- Li$_{2}$BeC in Cmcm, #63: DFT-r2SCAN unit-cell volume 153.6 Å³, number of atoms in the cell 16, volume per atom 9.600 Å³
- KAl$_{23}$O$_{34}$ in Amm2, #38: DFT-HSE06 volume of the unit cell 1232 Å³, number of formula units Z 2, volume per atom 10.62 Å³
- La$_{2}$YCu$_{3}$O$_{6}$ in C2/m, #12: SevenNet-0 (machine-learned potential) cell volume V 418.5 Å³, number of atoms in the cell 24
- InGa$_{2}$As$_{2}$Sb in Imm2, #44: DFT-r2SCAN volume of the unit cell (Z = 2) 318.3 Å³
- InGa3N3As in P3m1: PET-OMat-S (machine-learned potential) volume of the conventional unit cell (8 atoms) 123.4 Å³, volume per atom 15.43 Å³
- TaRu$_{2}$ in Fd-3m, #227: DFT-r2SCAN conventional cell volume (24 atoms) 367.5 Å³
- Li$_{5}$ON in R3m, #160: DFT-HSE06 unit cell volume (hexagonal axes) 170.3 Å³, number of formula units Z 3, volume per atom 8.110 Å³
- MoRh$_{2}$Al in P4/mmm, #123: DFT-PBEsol conventional cell volume 54.77 Å³, number of formula units Z 1, volume per atom 13.69 Å³